Calculated properties

We ran PBE+D3(BJ) on Na₆O₂ClBr (P4/mmm, #123) and found that its unit-cell volume (10 atoms) is 183.0 Å³ and its volume per atom is 18.30 Å³.